[DFT (r2SCAN)] Y3AgIn2 [P4/mmm]: reflectance (450 nm) = 57 %, reflectance (550 nm) = 56 %, reflectance (633 nm) = 57 %, reflectance (650 nm) = 56 %
[r2SCAN with HSE06 band edges] B₂Ba₂MgO₆ [R3̄m], V_O defect: transition level above valence band (-1/-2) = 5.41 eV, transition level below conduction band (-1/-2) = 1.20 eV